We ran DFT (r2SCAN) on Rb4Au7Sn2 (space group R-3m, No. 166) and found that its volume of the conventional unit cell (hexagonal axes, 39 atoms) is 1189 Å³ and its volume per atom is 30.49 Å³.